| Crystal | Space group | Functional | Remark | Result |
|---|---|---|---|---|
| Zr$_{2}$Nb$_{2}$Fe$_{4}$AsP$_{3}$ | Pm | PET-OMat-S (machine-learned potential) | - | unit-cell volume 164.5 Å³; number of atoms in the cell 12 |
| zinc-blende SnC | - | PBEsol | - | unit-cell volume 127.6 Å³; number of atoms in the cell 8 |
| (C$_{6}$O$_{2}$Br$_{4}$)(Cl$_{2}$) | P2$_{1}$/c | r²SCAN+D4 | - | conventional cell volume 570.1 Å³; number of formula units Z 2; volume per atom 20.36 Å³ |
| LuBS$_{3}$ | R-3c | PBEsol | - | unit-cell volume (hexagonal axes, 30 atoms) 612.2 Å³ |
| Ag$_{2}$HgSiSeTe$_{3}$ | Cm | r2SCAN | - | unit-cell volume 481.3 Å³; number of atoms in the cell 16; volume per atom 30.08 Å³ |
| Ca$_{6}$SeTe$_{3}$S$_{2}$ | C2 | r2SCAN | - | volume of the unit cell (24 atoms) 677.6 Å³; volume per atom 28.23 Å³ |
| RbK4CuO2S | P4/mmm, No. 123 | PBEsol | - | unit cell volume (9 atoms) 239.5 Å³; volume per atom 26.61 Å³ |
| SrAl$_{2}$Po$_{4}$ | I422 | PBEsol | - | unit cell volume (14 atoms) 481.9 Å³ |
| MnAl2 | P6/mmm | SevenNet-l3i5 (machine-learned potential) | not the ground state | volume of the conventional unit cell 42.94 Å³; number of formula units Z 1; volume per atom 14.31 Å³ |
| LiRh2Si | Fm-3m | r2SCAN | - | cell volume V 189.4 Å³; number of atoms in the cell 16 |
| Zn$_{2}$CdHg$_{3}$Te$_{6}$ | Cm | PBEsol | - | unit cell volume (Z = 2) 772.1 Å³ |
| rhombohedral Lu$_{6}$MoO$_{12}$ | R-3 | PET-OMat-S+D3(BJ) (machine-learned potential) | - | unit-cell volume (hexagonal axes) 715.6 Å³; number of atoms in the cell 57 |
| SrZrF$_{6}$ | Cmme | PET-MAD-S 1.6 (machine-learned potential) | - | unit cell volume (Z = 4) 440.0 Å³ |
| Sr$_{2}$PtAuZn$_{12}$ | I4/mmm | PET-OMAD-S (machine-learned potential) | - | unit cell volume 595.6 Å³; number of formula units Z 2 |
| BaSrAl$_{4}$S$_{8}$ | C222 | vdW-DF2 | - | conventional cell volume 737.5 Å³; number of atoms in the cell 28; volume per atom 26.34 Å³ |
| Ti$_{4}$SnC$_{3}$ | P6$_{3}$/mmc | r2SCAN | - | cell volume 199.7 Å³; number of formula units Z 2 |
| MgSiF6 | P312 | r2SCAN | - | cell volume (8 atoms) 81.84 Å³ |
| NaTlNpCl$_{6}$ | P-31c | r²SCAN+U | - | volume of the conventional unit cell (18 atoms) 589.0 Å³ |
| Ho2VS5 | Pbam | PBE | - | cell volume (Z = 2) 308.5 Å³ |
| AgCuAl | P3m1 | EAM (force field) | - | volume of the unit cell (Z = 1) 46.09 Å³ |
| CoSn2V3(PO4)6 | P1 | r²SCAN+U | - | cell volume V 456.1 Å³; number of atoms in the cell 36; volume per atom 12.67 Å³ |
| SrCd$_{2}$TeO$_{6}$ | R-3 | MACE-MPA-0+D3(BJ) (machine-learned potential) | - | cell volume (hexagonal axes, 30 atoms) 425.1 Å³ |
| CuS | F-43m | r2SCAN | - | unit cell volume 137.8 Å³; number of formula units Z 4 |
| Sb$_{4}$SeS$_{5}$ | P2$_{1}$/m | vdW-DF-cx | - | unit cell volume 480.9 Å³; number of formula units Z 2 |